DFT results

compound  symmetry  functional  result
BaCrS2  P4/nmm  PBEsol  conventional cell volume (Z = 2) 183.6 Å³
orthorhombic intermetallic TiMo$_3$  Immm  EAM (force field)  cell volume V 256.0 Å³; number of atoms in the cell 16
orthorhombic iron niobium oxide FeNbO$_4$  Cmcm  MACE-MPA-0 (machine-learned potential)  volume of the conventional unit cell 328.8 Å³; number of formula units Z 4; volume per atom 13.70 Å³
hexagonal lanthanum yttrium scandium oxide LaYSc$_2$O$_6$  P$\bar{6}$m2  PBE  volume of the unit cell (Z = 2) 290.3 Å³
monoclinic niobium titanium oxide NbTi$_3$O$_8$  C2/m  PBEsol  unit-cell volume 257.0 Å³; number of atoms in the cell 24
rhombohedral lanthanum lutetium aluminum oxide LaLu$_2$AlO$_6$  R3  PBEsol  cell volume (hexagonal axes) 389.4 Å³; number of atoms in the cell 30
spinel Sc$_2$FeS$_4$  -  r2SCAN  unit cell volume 1158 Å³; number of formula units Z 8
triclinic MnCr$_2$Ti$_3$P$_6$O$_{24}$  P1  r2SCAN+U  unit cell volume (Z = 1) 446.8 Å³
tetragonal intermetallic Mn$_3$FeCo$_4$  P4/mmm  r2SCAN  cell volume (8 atoms) 91.84 Å³
trigonal Zn$_6$S$_5$Se  P31m  PBEsol  unit cell volume 236.7 Å³; number of atoms in the cell 12; volume per atom 19.73 Å³
tetragonal YH$_2$F  P4/mmm  PBE  unit cell volume 79.22 Å³; number of atoms in the cell 4; volume per atom 19.80 Å³
rhombohedral gold aluminum bromide AuAlBr$_4$  R$\bar{3}$m  LDA  cell volume (hexagonal axes, 18 atoms) 428.3 Å³